First-principles data

Compound & Space group & Functional & Result \\
\hline
Au2Cu & #63 & DFT (PBEsol) & cell volume V (12 atoms) 182.9 Å³ \\
Cu2SF & #74 & r2SCAN meta-GGA & cell volume (Z = 4) 222.1 Å³ \\
Na2Zn11Mo12O48 & #1 & r2SCAN+U & unit cell volume 1054 Å³; number of formula units Z 1; volume per atom 14.44 Å³ \\
Cu2C4N2H4IBr & #1 & BEEF-vdW & cell volume V 224.9 Å³; number of atoms in the cell 14 \\
Ca7Pb2Ge7F48 & R3 & r2SCAN meta-GGA & unit cell volume (hexagonal axes, 192 atoms) 2982 Å³ \\
HfSiC2 & P63mc & DFT (PBEsol) & unit cell volume 103.6 Å³; number of formula units Z 2; volume per atom 12.95 Å³ \\
CaSi2Sb & #4 & r2SCAN meta-GGA & unit cell volume 2086 Å³; number of atoms in the cell 80 \\
Cd3As2 & I41/acd & LAK & unit cell volume (Z = 32) 4432 Å³; volume per atom 27.70 Å³ \\
MnF2 & C2/m & r2SCAN+U & unit-cell volume (18 atoms) 218.9 Å³ \\
rutile-type RuO2 & - & r2SCAN meta-GGA & volume of the unit cell 62.34 Å³; number of atoms in the cell 6 \\
SrMgZn4 & #191 & r2SCAN meta-GGA & unit cell volume (6 atoms) 123.2 Å³ \\
WFe2 & #194 & r2SCAN meta-GGA & conventional cell volume 154.8 Å³; number of atoms in the cell 12; volume per atom 12.90 Å³ \\
Al2CS & R-3m & PET-MAD-S 1.6 (machine-learned potential) & volume of the unit cell (hexagonal axes) 143.2 Å³; number of atoms in the cell 12; volume per atom 11.93 Å³ \\
B1 PbS & - & SevenNet-l3i5 (machine-learned potential) & cell volume 217.0 Å³; number of formula units Z 4; volume per atom 27.12 Å³ \\
MoWCO & #156 & PET-OMAD-S (machine-learned potential) & conventional cell volume 47.54 Å³; number of formula units Z 1 \\
NaGeH3 & #11 & DFT-LDA & conventional cell volume 123.7 Å³; number of atoms in the cell 10 \\
ilmenite-type MnGeO3 & - & SevenNet-0 (machine-learned potential) & cell volume (hexagonal axes) 327.6 Å³; number of atoms in the cell 30; volume per atom 10.92 Å³ \\
Co3NiCu3Zn & #187 & DFT (PBEsol) & unit cell volume (Z = 1) 88.73 Å³; volume per atom 11.09 Å³ \\
CaRhP & #194 & PET-OMat-S (machine-learned potential) & volume of the conventional unit cell 118.6 Å³; number of atoms in the cell 6; volume per atom 19.76 Å³ \\
Sr2Bi2S5 & #62 & r2SCAN+rVV10 & cell volume (36 atoms) 934.2 Å³ \\
Ga6NPSb4 & #25 & HSE06 hybrid DFT & unit cell volume 285.6 Å³; number of formula units Z 1 \\
Pb31VSe32 & I4/mmm & r2SCAN+rVV10 & volume of the conventional unit cell (128 atoms) 3666 Å³ \\
Cs2N3I & P4/mbm & HSE06 hybrid DFT & volume of the unit cell 376.5 Å³; number of formula units Z 2 \\
NaTl4Np3S8 & #166 & r2SCAN+rVV10 & unit cell volume (hexagonal axes, 48 atoms) 1260 Å³ \\